Calculated properties

ZnLiNaSe2 (P3m1, trigonal) | SevenNet-0+D3(BJ) (machine-learned potential) (remark: without LO-TO splitting) | highest zone-center phonon 339 cm-1
TlCdMgEu (F-43m, cubic) | r2SCAN | states at the Fermi level per eV per atom of its element (Eu 5d) 0.45 | states at the Fermi level per eV per atom of its element (Eu 4f) 0.29 | states at the Fermi level per eV per atom of its element (Cd 4d) 0.006 | states at the Fermi level per eV per atom of its element (Tl 6s) 0.028 | states at the Fermi level per eV per atom of its element (Tl 6p) 0.41